crystal  space group  theory  remark  result
TlInSe₂  Cmc2₁  optB86b-vdW  -  total spin moment 0.00 μB/formula unit
NiAuCu2  R3m  DFT-PBEsol  -  magnetic moment 0.18 μB per formula unit
VGe₃O₈  Immm  DFT-PBEsol  another spin order may be lower  magnetic moment 1.00 μB per formula unit
RbNi₂Zn₄Sb₂  I4/mmm  r2SCAN+rVV10  -  magnetic moment per formula unit 0.00 μB
GdPtPdAs2  P4/nmm  PBE+U  -  total magnetic moment per formula unit 0.00 μB
LuIrIn  Pnma  DFT-r2SCAN  -  total spin moment per formula unit 0.00 μB
Sc₂SbTe₅  P1  r2SCAN+rVV10  -  total magnetic moment per formula unit 0.00 μB
MnFeCo₂Pb₂  Pmc2₁  DFT (LDA)  another spin order may be lower  total spin moment per formula unit 7.65 μB
L21 CrCo₂Si  -  WC  -  net moment per formula unit 4.0 μB
ErZnSn  P63/mmc  DFT-HSE06  another spin order may be lower  magnetic moment 3.02 μB/formula unit
Li₅Fe₂N₄  I222  r2SCAN+rVV10  -  total spin moment per formula unit 0.00 μB
Sc₃Ag₃VTe₈  R3̄m  DFT-HSE06  another spin order may be lower  total spin moment 1.77 μB/formula unit
Sr₅Ir₄As₄Br₂F₄  I4mm  r2SCAN+rVV10  -  magnetic moment 0.00 μB per formula unit
double perovskite Ca₂MgWO₆  -  DFT-r2SCAN  -  net magnetic moment per formula unit 0.00 μB
MnZnF₄  P2₁/c  HSEsol  not the ground state  total spin moment 5.00 μB/formula unit
ScMnAu₄  P4/mmm  TPSS  other calculations of this phase find no net moment  magnetic moment 3.90 μB/formula unit
L12 Fe3Ni  Pm-3m  DFT-r2SCAN  -  magnetic moment 9.14 μB/formula unit
ScNi₅  P6/mmm  DFT-r2SCAN  -  magnetic moment 1.84 μB per formula unit
V₂Ga₅  P4/mbm  DFT-r2SCAN  -  net magnetic moment 0.00 μB/formula unit
NbVO₅  P2₁/m  r2SCAN+rVV10  -  magnetic moment 0.00 μB per formula unit
CuVSeTe  Pmm2  DFT-PBE  -  magnetic moment 0.00 μB per formula unit
LiYMgWN₄  Pc  DFT-r2SCAN  -  total magnetic moment per formula unit 0.00 μB
V₂MnSi₆  C222  DFT-r2SCAN  the magnetic order is undecided  total magnetic moment 0.97 μB/formula unit
Tl4La3CeS8  R-3m  r2SCAN+rVV10  -  total magnetic moment per formula unit 1.00 μB